First-principles data

Crystal	Space group	Functional	Result
Ba8Ti3Nb4O24	P3m1	r2SCANh	unit cell volume 546.0 Å³; number of atoms in the cell 39; volume per atom 14.00 Å³
monoclinic TaLuS4	P2/m, No. 10	BEEF-vdW	unit cell volume (Z = 1) 146.3 Å³
rhombohedral In5As4Sb	R3m, No. 160	vdW-DF-C09	unit cell volume (hexagonal axes) 903.6 Å³; number of formula units Z 3; volume per atom 30.12 Å³
cubic Zn3PbTe4	P-43m, No. 215	r2SCAN+rVV10+SOC	unit cell volume (Z = 1) 259.3 Å³; volume per atom 32.42 Å³
ZrHfSiO6	P2	LDA	unit cell volume (9 atoms) 183.0 Å³
cubic Tm4Se3S3	I2_13, No. 199	r2SCAN	unit cell volume 2076 Å³; number of formula units Z 8
BiAlO3	I4/mcm	r2SCAN	unit cell volume 214.1 Å³; number of atoms in the cell 20; volume per atom 10.70 Å³
tetragonal Hg3BeTe4	I-42m, No. 121	TPSSh	unit cell volume (Z = 2) 511.5 Å³
orthorhombic AgTiLaN	Cmcm, No. 63	r2SCAN	unit cell volume (16 atoms) 292.5 Å³
PdCuAgAu	P4mm	r2SCAN	unit cell volume (4 atoms) 61.04 Å³
orthorhombic FeCo	Amm2, No. 38	MACE-MPA-0 (machine-learned potential)	unit cell volume 139.2 Å³; number of formula units Z 6
tetragonal ZrLu2SbO4	P4/mmm, No. 123	r2SCAN	unit cell volume (16 atoms) 252.6 Å³
monoclinic Nb3AsP2	C2, No. 5	LDA	unit cell volume (Z = 4) 378.5 Å³
SiC	Imm2	LDA	unit cell volume 88.11 Å³; number of formula units Z 4
ε-Ag3Sn	Pmmn	HSE06	unit cell volume (8 atoms) 152.6 Å³; volume per atom 19.07 Å³
hexagonal NbSeTe	P6_3mc, No. 186	rev-vdW-DF2	unit cell volume (Z = 2) 147.1 Å³